- TaI4 in P-1, no. 2: r²SCAN+rVV10 E above hull 10 meV/atom, cohesive energy 3.35 eV/atom, calculated density 5.94 g cm⁻³, formation enthalpy with spin-orbit coupling -0.513 eV/atom
- LaCd(100) on top of Sr2TiO4(001): r²SCAN+rVV10 shortest film–substrate distance 2.29 Å, interfacial dipole shift 1.71 eV
- RhCs4O4 in I4/m, no. 87: r²SCAN+rVV10 electron effective mass m* 14.00 m₀
- Cu3PSe4 in I-42m, As on Se's site, in the growth that favours it most: r²SCAN with HSE06 band edges formation energy at the VBM for charge state 0 1.15 eV, formation energy at the VBM for charge state -1 1.37 eV
- scheelite VScO4, (001) facet: r²SCAN+rVV10 surface ionisation energy I at the semilocal level 8.05 eV, surface electron affinity (semilocal DFT) 5.29 eV
- Ga2Mg2SeS4 in P-3m1, no. 164: r²SCAN+rVV10 shifted to the HSE06 gap static refractive index n(0) 2.37, high-frequency dielectric constant 5.60, real refractive index (589 nm) 2.48, optical birefringence (λ → ∞) 0.099, birefringence (λ = 589 nm) 0.156, direct optical absorption onset E_onset at 1 μm⁻¹ 2.65 eV
- Al5Ir3Pt2 in P4/mmm, no. 123: MACE-MPA-0 (machine-learned potential) enthalpy of formation -0.94 eV/atom
- RbBiOTe in R3m: GGA-PBEsol volume per atom 26.4 Å³/atom
- PdY3Si3 in C2/m, no. 12: r2SCAN meta-GGA elastic modulus c46 5.1 GPa
- Tb(SO4)F·H2O in P2_1/c, no. 14: r2SCAN meta-GGA (remark: 4f levels left out) E above hull 0.0 meV/atom, calculated density 4.61 g cm⁻³
- GeS(001)/AlGa3N4(010) [wurtzite (11-20)] heterostructure: r²SCAN+rVV10 with HSE06 band edges valence band discontinuity ΔEv (positive if higher in the film) 1.18 eV, conduction band discontinuity ΔEc (positive if higher in the film) -0.86 eV
- ordered Sn0.2Si0.8C in Imm2, no. 44: PET-OMAD-S (machine-learned potential) Debye temperature from elastic constants 845.9 K
- ScMn6Sn4Ge2 in P6/mmm: r2SCAN meta-GGA largest atomic magnetic moment 3.41 μ_B, μ_0M_s 0.00 T, magnitude of the spin polarization at the Fermi level 0.00 %, energy by which FM order is favored over the best competing order -17 meV per magnetic atom
- amorphous Ge29S28.7Sb8Si16Te18.3: HSE06 hybrid DFT (remark: a learned potential made the glass) calculated band gap excluding tail states 1.768 eV
- NiYSb in P6_3mc, no. 186: r2SCAN meta-GGA electric field gradient (EFG) Vzz at yttrium nuclei 0.90 ×10²¹ V/m², asymmetry parameter of the electric field gradient at Y 0.00, electric field gradient (EFG) Vzz at nickel nuclei -0.31 ×10²¹ V/m², asymmetry parameter of the electric field gradient at Ni 0.00, modulus of the nickel nuclear quadrupole coupling e²Qq/h 1.23 MHz, highest Ni NQR frequency 0.614 MHz
- Fe2Sr3O5 in Immm, no. 71, P = 4 GPa: r2SCAN meta-GGA (remark: without LO-TO splitting) highest optical phonon frequency at Γ 549 cm-1
- RuRbBrCl6 in P1, no. 1: r²SCAN+rVV10 shifted to the HSE06 gap calculated excess of the optical onset over the energy gap 0.00 eV, direct optical absorption onset E_onset at 10 μm⁻¹ 2.75 eV, α_direct at λ = 589 nm 3.8 per μm, photovoltaic efficiency limit of a 0.5 μm film from direct optical transitions 24.0 %
- YSc2Mg in I4/mmm: r2SCAN meta-GGA worst-axis ρ0λ 69.1 ×10⁻¹⁶ Ω m²
- Fe3V2Ta in P4/mmm, no. 123: r2SCAN meta-GGA shear modulus μ 85.6 GPa, modulus of elasticity 213 GPa, Poisson ratio (ν) 0.24, calculated density 9.44 g cm⁻³, modulus of hydrostatic compression 139 GPa, universal anisotropy 0.01
- CaLuRh2 in P4/mmm: r2SCAN meta-GGA phonon contribution to the basal-plane electrical resistivity at 300 K 3.173 μΩ·cm, 300 K lattice-scattering resistivity along c 3.311 μΩ·cm, λ 0.089, mean free path of electrons at 300 K 43.57 nm
- MoTa7 in Cmmm, no. 65, (010) in-plane biaxial strain of -2.4%: vdW-DF2 density of states within about 0.2 eV of the Fermi energy 1.184 states/eV per atom
- ScNi2(100) on top of trigonal GeO2(10-11): r²SCAN+rVV10 shortest film–substrate distance 1.92 Å
- NiLaI in P-3m1, no. 164: r²SCAN + SOC spin-splitting energy ΔE (VB) 0.00 meV, spin-splitting coefficient αVB 0.00 eV Å, spin-splitting energy ΔE (CB) 0.00 meV, spin-splitting coefficient α for conduction electrons 0.00 eV Å
- GaCuAc2O6 in P4/mmm, no. 123: r2SCAN meta-GGA Cu spin moment magnitude (with SOC) 0.75 μ_B